Simulation summary

r2SCAN shifted to the HSE06 gap predicts that Li3LaY2Se6 (C2/m) has a calculated E_onset − E_g of 0.96 eV, a direct absorption onset at α = 10 μm⁻¹ of 3.48 eV, a direct absorption coefficient at 589 nm of 0.00 per μm and an ideal PCE at 0.5 μm absorber thickness (direct transitions only) of 1.6 %.
r2SCAN shifted to the HSE06 gap predicts that AgCrZrS4 (P2) has a calculated E_onset − E_g of 0.30 eV, a direct absorption onset at α = 10 μm⁻¹ of 2.38 eV, a direct absorption coefficient at 589 nm of 2.4 per μm and an ideal PCE at 0.5 μm absorber thickness (direct transitions only) of 19.6 %.